Computed values

formula, symmetry, system, theory, result
MgCr3VS8, R3m, -, r2SCAN meta-GGA, saturation magnetization 0.43 T
orthorhombic KLaTi2O6, Amm2, Amm2 symmetry before relaxation, B3LYP, theoretical min. direct gap 3.933 eV
monoclinic copper(II) hydrogen selenite, P21/c, -, r2SCAN+U, AFM ordering temperature (TN) 21 K; magnetic transition temperature from mean-field theory (MFT) 38 K; Weiss constant θ -36 K; spin wave (SW) bandwidth WSW 20 meV; max. magnon speed 13 km/s; minimum spin-wave velocity 1.7 km/s
rhombohedral Cs4KH5(11-20) slab, R-3m, film thickness 4.3 Å, HSE06 hybrid DFT, VBM depth below vacuum 3.79 eV
α-PbO2-type germanium dioxide, -, CB electrons, r2SCAN with spin–orbit coupling, "S (300 K, doping 1e+18 cm⁻³) -315 μV K⁻¹; S (300 K, doping 1e+19 cm⁻³) -136 μV K⁻¹; S (300 K, doping 1e+20 cm⁻³) -36 μV K⁻¹"
triclinic C20H11ClN2O3, P-1, -, r2SCAN+rVV10, convex hull distance ΔE_hull 311 meV per atom; E_coh 5.47 eV/atom; ρ 1.63 g cm⁻³
KIn5Cl6, C2/m, -, r2SCAN+rVV10, convex hull distance ΔE_hull 76 meV per atom; E_coh 3.00 eV/atom; ρ 3.86 g cm⁻³
rhombohedral Yb3Pt4, R-3, -, r2SCAN meta-GGA, formation energy per atom -1.10 eV/atom